| compound | symmetry | method | CIELAB lightness | CIELAB a* (+ red, − green) | CIE 1976 b* coordinate | C*ab |
|---|---|---|---|---|---|---|
| calcium yttrium sulfide (Ca3Y5S8) | R-3m, No. 166 | DFT-r2SCAN | 72 | 14 | 79 | 81 |
| lanthanum magnesium cobalt germanide (LaMgCo2Ge2) | P4mm, No. 99 | DFT-r2SCAN | 73 | 2 | 3 | 3 |
| Pt2Cu2ZnGa2 | C2/m | DFT-r2SCAN | 81 | -1 | 8 | 8 |
| Fe-Co compound Fe5Co2 | R-3m, No. 166 | DFT-r2SCAN | 77 | 1 | 1 | 1 |
| Mg-Co-Al compound MgCo2Al9 | P6/mmm, No. 191 | DFT-r2SCAN | 81 | -3 | -3 | 4 |
| LaSc2Cu | P4/mmm | DFT-r2SCAN | 84 | -2 | 3 | 4 |
| Zr3Ni2IrAl3 | P-62m | DFT-r2SCAN | 80 | -2 | 5 | 5 |
| Ba-Cu-Sn compound BaCu2Sn2 | P4/nmm, No. 129 | DFT-r2SCAN | 71 | 12 | 3 | 12 |
| Ho-Ag-Sn compound HoAgSn | P63mc, No. 186 | DFT-r2SCAN | 79 | -1 | 8 | 8 |
| magnesium platinum gallium silicide (Mg4Pt2GaSi) | P-6m2, No. 187 | DFT-r2SCAN | 76 | 3 | 5 | 6 |
| yttrium tantalum boride (Y3TaB7) | Cmcm, No. 63 | DFT-r2SCAN | 69 | 0.00 | 3 | 3 |
| lanthanum yttrium bismuth arsenide (LaYBiAs) | R3m, No. 160 | r²SCAN+rVV10 | 65 | 1 | -5 | 5 |